Simulation summary

[r2SCAN with HSE06 band edges] NiSi2 on BeTe(110) (remark: this method failed a lab check: a barrier's change between two contacts on one III–V crystal; this method failed a lab check: a barrier's change between two nitrides or other such compounds on Si or Ge): electron barrier = 1.74 eV, hole barrier = 0.665 eV
[r2SCAN with HSE06 band edges] delafossite CuScO2 (R-3m), C on O's site: transition level above valence band (+2/+1) = 0.34 eV, transition level below conduction band (+2/+1) = 3.26 eV, transition level above valence band (+1/0) = 0.36 eV, transition level below conduction band (+1/0) = 3.24 eV, transition level above valence band (0/-1) = 1.74 eV, transition level below conduction band (0/-1) = 1.86 eV
[r2SCAN+rVV10] AlGaSSe2 (Imm2), 1 + 1 superlattice: onset of strong absorption (10 per μm) = 3.759 eV, reflectance at 589 nm = 17.84 %, refractive index at 589 nm = 2.463, extinction coefficient at 589 nm = 0.000, refractive index at 193 nm = 2.358, extinction coefficient at 193 nm = 1.822
[r²SCAN] SrSc2O2 (P2_1) (remark: the magnetic order is undecided): net magnetic moment = 0.0 μB per atom
[HSE06] ordered Mg0.5Hg0.5O (C2/c): computed band gap = 3.3 eV
[r2SCAN+rVV10] LiCSO3F3 (P2_1/c): elastic constant (C46) = -1.8 GPa
[rVV10] SnPt2S2Se4 (Cm): bulk modulus = 43 GPa
[r²SCAN] LiAgBaF6 (P312): nearest neighbours (Li–F) = 2.04 Å, nearest neighbours (Ag–F) = 2.07 Å, nearest neighbours (Ba–F) = 2.60 Å
[HSE06] CaF2 (Fm-3m) (remark: of the electrons alone, at long wavelengths): refractive index = 1.45, birefringence = 0.000 [experiment: refractive index = 1.434 (fluorspar, at 589 nm); CaF2 (Fm-3m): size of the birefringence = 0.0025 (evaporated film, from columnar microstructure, optic axis normal to film)]
[r²SCAN] VCr4Al (P4/mmm): reflectance (450 nm) = 53 %, reflectance (550 nm) = 51 %, reflectance (633 nm) = 53 %, reflectance (650 nm) = 53 %
[r²SCAN] Li2EuGeSe4 (I-42m): shear modulus = 21.4 GPa, Young's modulus = 54.0 GPa, Poisson ratio = 0.26, density = 4.85 g/cm³, hydrostatic bulk modulus = 37.2 GPa, universal anisotropy index = 0.25
[r2SCAN+rVV10] La3SbN (P6_3/mmc): site moments (La) = 0.05 μB
[HSE06] NiAu5Cu6 (Cmmm), neutral Au vacancy (V_Au) (site 2 of 3), 36-atom simulation cell, with respect to the elemental phases (remark: doubtful: it includes the strain energy of another functional's geometry): formation energy = 1.4 eV
[r2SCAN+rVV10 with HSE06 band edges] hexagonal Ho (10-11)/cubic RuGe (100) Schottky contact (remark: this method failed a lab check: a barrier's change between two metals on one substrate; 4f levels left out): electron barrier = 0.328 eV, hole barrier = 0.222 eV
[r²SCAN] Ag2In9Pb (C2/m), far pair: density of states within about 0.4 eV of the Fermi level = 0.400 states/eV per atom
[r²SCAN] PdIn2 (Fm-3m): bulk modulus = 90 GPa